r²SCAN gives RuCuSn4 (space group I4/mcm) a states at Fermi level with spin-orbit coupling of 0.43 per eV per atom.
GGA-PBEsol predicts that ordered V3Al0.5Ga0.5 (space group Pm-3) has a density of states within about 0.2 eV of the Fermi level of 1.836 states/eV per atom.
r2SCAN+U predicts that the Mg2NiO3(101) surface (space group Immm) (top layer MgO, then NiO) has a moment within spheres of topmost atoms (Ni) of 1.61 μB.
HSE predicts that LaFeSi3 (space group Fmm2) has a volume of 16.7 Å³ per atom.
r2SCAN+U predicts that BiCu6O8 (space group Fm-3m) has a nearest neighbours (Cu–O) of 1.94 Å and a nearest neighbours (Bi–O) of 2.33 Å.
vdW-DF-C09 gives dehydroxylated pyrophyllite (Al2Si4O11) (space group P-1) (+1.5% uniaxial strain along [010], other dimensions held) a calculated band gap of 4.39 eV.
HSE gives Cd on the Zr site in m-ZrO2 (1 in 8) (remark: doubtful: it includes the strain energy of another functional's geometry) a substitution energy of 12.17 eV.
r2SCAN shifted to the HSE06 gap gives K3CdPu2O9 (space group P-3m1) a refractive index at 589 nm (across c) of 2.37 and a refractive index at 589 nm (along c) of 2.39.
BEEF-vdW gives a neutral Cu vacancy (site 3 of 3) in CoNi3Cu4 (space group Cmm2) (32-atom cell, from the pure elements) (remark: doubtful: it includes the strain energy of another functional's geometry) a formation energy of 1.16 eV.
r²SCAN predicts that Pd6AuIn (space group C2/m) has a mean Bader charge (Pd) of -0.12 e, a mean Bader charge (Au) of -0.18 e and a mean Bader charge (In) of 0.87 e.
rev-vdW-DF2 gives WInOCl4 (space group C2/m) a formation energy of -1.28 eV per atom.
r²SCAN gives Ba2CuGa (space group P21/m) a mean Bader basin volume (Ba) of 33.7 Å³, a mean Bader basin volume (Cu) of 28.9 Å³ and a mean Bader basin volume (Ga) of 35.3 Å³.
r2SCAN + spin-orbit coupling gives BaLaAuTe3 (space group Cmcm) (remark: The undoped crystal's own electrons and holes change the coefficient by 10 μV/K or more up to 10¹⁸ per cm³ at 900 K, and the second set's often at heavier doping and lower temperature too. Those values hang on the gap, and on giving electrons and holes the same relaxation time. r2SCAN usually makes a gap too narrow. HSE06 gives these bands a gap of 1.17 eV) a undoped Seebeck coefficient (a, 600 K) of 31 μV/K, a undoped Seebeck coefficient (a, 900 K) of -73 μV/K, a undoped Seebeck coefficient (b, 600 K) of 168 μV/K, a undoped Seebeck coefficient (b, 900 K) of 93 μV/K, a undoped Seebeck coefficient (c, 600 K) of 287 μV/K and a undoped Seebeck coefficient (c, 900 K) of 227 μV/K.
GGA-PBEsol gives Pb5Si3 (space group P-43m) a formation energy of 0.46 eV per atom.
EAM (force field) predicts that MoAl3 (space group P63/mmc) has a lowest optical phonon at the zone centre (negative if imaginary) of 60.22 cm⁻¹.
r²SCAN gives Ta5VSi4 (space group P4/m) a density of 11.63 g/cm³, a mean distance to the nearest neighbour of 2.503 Å, a lattice constant a of 6.577 Å, a lattice constant c of 3.526 Å and a mean distance from the V site to its 4 nearest neighbours of 2.538 Å.